With r2SCAN, we obtain for copper dissolved at low concentration in hexagonal ordered W$_{0.75}$Mo$_{0.25}$C [P6$_{3}$/mmc, no. 194] a dissolution energy of copper of 1.20 eV, a Cu solution enthalpy at saturation of 1.20 eV, a Cu-induced volume change per dopant atom of -2.1 Å³ and a heat of solution at saturation minus that from the element of 0.00 eV.